First-principles data

Formula & Space group & System & Theory & Result & expt. \\
\hline
GaS2 & P-1 & - & PBEsol+D3 & electron effective mass 0.41 mₑ & - \\
CoPt & P-3m1 & +1% biaxial strain in the (0001) plane & DFT (PBEsol) & unit cell dimension a 2.686 Å; lattice constant c 8.464 Å; ρ 15.95 g cm⁻³; average nearest-neighbour interatomic distance 2.501 Å; shortest bond length from Co to its first coordination sphere 2.396 Å; maximum distance from Co to its first-shell neighbors 2.686 Å & unstrained CoPt (P4/mmm): density 15.5 g/cm³ (equiatomic permanent-magnet alloy) \\
Sc$_3$Zr$_3$FeSb$_2$ & No. 189 & - & DFT (r2SCAN) & orbital-resolved DOS at E$_F$ for Sc 3d (eV⁻¹ per Sc atom) 0.48; orbital-resolved DOS at E$_F$ for Zr 4d (eV⁻¹ per Zr atom) 0.70; orbital-resolved DOS at E$_F$ for Fe 3d (eV⁻¹ per Fe atom) 0.42; orbital-resolved DOS at E$_F$ for Sb 5s (eV⁻¹ per Sb atom) 0.005; orbital-resolved DOS at E$_F$ for Sb 5p (eV⁻¹ per Sb atom) 0.078 & - \\
SrPd$_2$In & No. 51 & - & DFT (r2SCAN) & ħω_p (intraband, unscreened) 4.53 eV; minimum unscreened plasma energy over polarizations 4.11 eV; lowest plasmon energy 9.92 eV; −Re(ε)/Im(ε) at a wavelength of 633 nm 0.56; total solar absorptance of an opaque surface 38 %; visible light transmittance of a 10 nm film 33 % & - \\
SrAu$_2$Zn & No. 166 & - & DFT (r2SCAN) & abs. cross section per particle volume (small sphere in water, 400–700 nm) 28 μm²/μm³; abs. cross section per particle volume (small sphere in water, 700–1350 nm) 4.6 μm²/μm³ & - \\
PbGa$_2$O$_4$ & No. 40 & - & DFT (r2SCAN) & shear modulus 34.1 GPa; Young's modulus 87.5 GPa; Poisson ratio 0.28; ρ 6.43 g cm⁻³; bulk modulus 66.3 GPa; universal elastic anisotropy index 0.25 & - \\
Zr3PtC & Imma & - & DFT (r2SCAN) & reflectance (λ = 450 nm) 41 %; reflectance (λ = 550 nm) 44 %; reflectance (λ = 633 nm) 48 %; reflectance (λ = 650 nm) 48 % & - \\
Hf$_2$RuAl$_3$ & No. 166 & - & DFT (r2SCAN) & (ρλ)_max (worst transport axis) 13.5 ×10⁻¹⁶ Ω m² & - \\
Al2PAs & P3m1 & at 2 GPa & hybrid DFT (HSE06) & computed E$_{gap}$ 2.41 eV & - \\
RbMgInCl6 & P312 & - & hybrid DFT (HSE06) & computed E$_{gap}$ 5.33 eV & - \\
TiTa$_2$NbS$_8$ & No. 10 & +1.8% [100]/[001] shear strain & r2SCAN+D3(BJ) & computed E$_{gap}$ 0.00 eV & - \\
Pt12ZnGa3 & P4/mmm & - & DFT (r2SCAN) & average volume per atom 14.9 Å^3/atom & - \\